First-principles data

As1 Hf3 P1 in Cmcm
functional: optPBE-vdW
unit cell volume: 396.5 Å³
number of formula units Z: 4

Al1 In3 N5 Sc1 in Imm2
functional: r2SCAN+D3(BJ)+SOC
unit cell volume: 281.3 Å³
number of formula units Z: 2

In2ON in P4/mmm
functional: r2SCAN meta-GGA
unit cell volume: 54.92 Å³
number of atoms in the cell: 4
volume per atom: 13.73 Å³

Nb2W2Mo in C2/m
functional: DFT (PBE)
unit cell volume: 166.7 Å³
number of formula units Z: 2